cubic GaIrMgTi (space group F-43m) by HSE06 hybrid DFT -> conventional cell volume (16 atoms) 237.2 Å³
In2GaAsBi2 (space group I-4m2) by GGA-PBEsol -> unit cell volume 389.5 Å³, number of atoms in the cell 12
tetragonal Gd<sub>2</sub>NTlYb (space group P4/mmm) by r2SCAN meta-GGA -> cell volume 113.8 Å³, number of formula units Z 1
orthorhombic As<sub>3</sub>Sb<sub>3</sub>Sn<sub>2</sub> (space group Fmm2) by PET-MAD-S 1.6 (machine-learned potential) -> volume of the unit cell (32 atoms) 850.4 Å³, volume per atom 26.58 Å³
tetragonal Bi<sub>2</sub>CaCoNi (space group I-4m2) by GGA-PBEsol -> volume of the unit cell 218.7 Å³, number of formula units Z 2
C2H3N2Cl2 (space group P-1) by r2SCAN+D4 -> volume of the conventional unit cell 244.4 Å³, number of atoms in the cell 18
AgCuIn (space group I4mm) by DFT-LDA -> conventional cell volume (6 atoms) 96.14 Å³
epsilon-Ag<sub>3</sub>Sn by PET-OMat-S (machine-learned potential) -> unit cell volume (Z = 2) 155.7 Å³
rhombohedral In<sub>2</sub>Lu<sub>2</sub>N<sub>7</sub>Sc<sub>3</sub> (space group R3m) by MACE-MPA-0 (machine-learned potential) -> unit cell volume (hexagonal axes, Z = 3) 519.2 Å³, volume per atom 12.36 Å³
γ-magnesium silver antimonide by GGA-PBEsol -> unit cell volume 270.8 Å³, number of atoms in the cell 12
monoclinic Ge<sub>2</sub>O<sub>8</sub>SiSn (space group C2/m) by r2SCAN meta-GGA -> cell volume V 228.9 Å³, number of atoms in the cell 24, volume per atom 9.537 Å³
monoclinic KO<sub>2</sub>Sb (space group C2/c) by r2SCAN meta-GGA -> volume of the conventional unit cell 300.3 Å³, number of formula units Z 4
monoclinic GeNi<sub>3</sub>PtSi<sub>3</sub> (space group Pm) by GGA-PBE -> unit cell volume (8 atoms) 107.4 Å³
β-Cr2N (space group P-31m) by r2SCAN meta-GGA -> conventional cell volume (9 atoms) 85.22 Å³, volume per atom 9.469 Å³
tetragonal As<sub>2</sub>BaSc<sub>2</sub> (space group I4/mmm) by OFR2 -> cell volume (10 atoms) 261.7 Å³, volume per atom 26.17 Å³
Hf2TiSe6 (space group P-3m1) by vdW-DF-cx -> volume of the conventional unit cell 213.0 Å³, number of atoms in the cell 9